First-principles data

[r2SCAN+U+rVV10] rubidium manganese bromide Rb2MnBr6 (#225): Bader volume averaged over Rb sites = 27.3 Å³, Bader volume averaged over Mn sites = 9.7 Å³, Bader volume averaged over Br sites = 34.8 Å³